Calculations on monoclinic HoNa2PrS4 in P2/m, No. 10 with r2SCAN meta-GGA (remark: 4f levels left out) yield an E_hull of 11 meV per atom and a density of 4.21 g/cc.
Calculations on a Ti-for-Ta substitution (site 1 of 4) in monoclinic C8MoNb2Ta5 in C2/m, No. 12 (1 in 10) with DFT-LDA yield an average DOS within approximately ±0.4 eV of the Fermi level of 0.339 states/eV per atom.
With r2SCAN meta-GGA, we obtain for Zr2FeGa8 in P4/mmm an electron occupation of the 4p subshell per gallium atom of 2.0 and a barycentre of the filled part of the Ga 4p band referenced to the Fermi energy of -4.16 eV.
Experiment gives GaBr3 (phase not stated) a formation enthalpy of -92.4 kcal/mol (298 K). Calculations on GaBr3 in P21/c with DFT (PBEsol) yield a formation energy per atom of -0.78 eV atom⁻¹.
With r2SCAN+rVV10, we obtain for C4H8Br2CuN2O4 in C2/c an electron occupation of the 2p subshell per carbon atom of 2.5, a carbon 2p band centre (filled states only, valence band top at zero) of -5.78 eV, an electron occupation of the 2p subshell per oxygen atom of 4.8, an oxygen 2p band centre (filled states only, valence band top at zero) of -4.52 eV, an electron occupation of the 4p subshell per bromine atom of 5.6 and a bromine 4p band centre (filled states only, valence band top at zero) of -1.26 eV.
Calculations on trigonal AsBrTe in P3m1, No. 156 with r2SCAN+D3(BJ) yield an atomic volume of 28.7 Å^3/atom.
With r2SCAN+rVV10, we obtain for monoclinic Np2Te6Tl3U in C2/m, No. 12 an electron mass parallel to the a-axis of 0.30 m₀, a me*[010] of 0.46 m₀ and an effective electron mass along c* of 3.3 m₀.
With r2SCAN meta-GGA, we obtain for tetragonal FeGa2Se4 in P-42m, No. 111 (at 300 K) a grain-interior phonon thermal conductivity parallel to a at 100 nm grain size of 6.2 W/m-K, a lattice thermal conductivity along the b axis within a single 100 nm grain of 6.2 W/m-K and a κL along c in a single 100 nm grain of 4.2 W/m-K.
Calculations on rhombohedral HNbSSe in R3m, No. 160 with r2SCAN + SOC yield a SOC-induced valence-band spin splitting of 93 meV and a conduction-band spin splitting Δc of 26 meV.
Calculations on monoclinic GeSc4SeTe2 in P2/m, No. 10 with r2SCAN meta-GGA yield a shear modulus of 48.0 GPa, an elastic modulus of 118 GPa, a Poisson's coefficient ν of 0.23, a density of 5.27 g/cc, a bulk modulus −V(∂P/∂V) of 74.0 GPa and a universal elastic anisotropy index of 0.52.
With r2SCAN meta-GGA, we obtain for tetragonal AlNbO6Ti in P4_2nm, No. 102 a density of 4.72 g/cc.
Calculations on hexagonal GaPtTa in P6_3/mmc, No. 194 with r2SCAN meta-GGA yield an imaginary part of the dielectric constant due to interband transitions at 0.5 eV of 29, an imaginary part of the dielectric constant due to interband transitions at 0.75 eV of 18, an imaginary part of the dielectric constant due to interband transitions at 1 eV of 26, an imaginary part of the dielectric constant due to interband transitions at 1.25 eV of 40, an imaginary part of the dielectric constant due to interband transitions at 1.5 eV of 28 and an imaginary part of the dielectric constant due to interband transitions at 2 eV of 16.
Calculations on C15 Al2Tb with r2SCAN meta-GGA yield a plasma energy of 3.64 eV, a square root of the mean-square Fermi velocity of 3.57 ×10⁵ m/s and a ρ0λ product of 16.8 ×10⁻¹⁶ Ω m².
Calculations on triclinic AlKS4 in P-1, No. 2 with r2SCAN+rVV10 yield a splitting of the top two valence bands of 0.10 eV.
With r2SCAN meta-GGA, we obtain for ScHf2Zr3N6 in C2/m an imaginary part of the dielectric constant due to interband transitions at 3 eV of 0.88 and an imaginary part of the dielectric constant due to interband transitions at 5 eV of 4.2.
Calculations on a Cs vacancy in triclinic Cl8CsH2Sb in P-1, No. 2 with r2SCAN+rVV10 with HSE06 band edges (remark: further charges may be stable) yield a (0/-1) defect level above the top of the valence band of 1.61 eV and a (0/-1) defect level below the bottom of the conduction band of 1.78 eV.
With r2SCAN meta-GGA, we obtain for the (101) face of tetragonal Ba2O6RuSr in I4/m, No. 87 (terminated by a half layer of O, with Sr beneath) a vacuum work function of 2.77 eV.
With r2SCAN meta-GGA, we obtain for tetragonal AgAu2Ba2 in P4/mbm, No. 127 a D(EF) of 0.51 per eV per atom.
Calculations on Ag3Ta on HfO2 with r2SCAN with HSE06 band edges (remark: a learned potential made the glass; doubtful) yield a Schottky barrier Φp of 3.975 eV.
With r2SCAN+U, we obtain for triclinic Fe2O7P2 in P-1, No. 2 a nearest-neighbour bond length d(P–O) of 1.52 angstrom and a nearest-neighbour bond length d(Fe–O) of 2.00 angstrom.
With r2SCAN+U, we obtain for monoclinic CeCoO8P2 in C2/m, No. 12 an E_hull of 52 meV per atom and a density of 4.33 g/cc.
With HSE06 + SOC, we obtain for holes in TiFe in Pm-3m a Seebeck coefficient α for a doping density of 1e+18/cm³ at 300 K of 2 uV/K, a Seebeck coefficient α for a doping density of 1e+19/cm³ at 300 K of 2 uV/K, a Seebeck coefficient α for a doping density of 1e+20/cm³ at 300 K of 2 uV/K and a Seebeck coefficient α for a doping density of 1e+21/cm³ at 300 K of 3 uV/K.
Calculations on monoclinic Cl6K2RbTl3 in C2/m, No. 12 with r2SCAN+rVV10 yield an electron mass 21° off the [10−1] direction of 0.65 m₀ and a me* perpendicular to that axis of 0.45 m₀.
Calculations on amorphous Ba36Zr33Hf31 oxynitride with 30% N with r2SCAN+rVV10 (remark: a learned potential made the glass) yield a density of 6.476 g/cc, a Young's modulus E of 82.9 GPa, an average cation coordination number of 5.91, an average bond length of 2.388 angstrom and an energy of formation ΔEf of -2.88 eV atom⁻¹.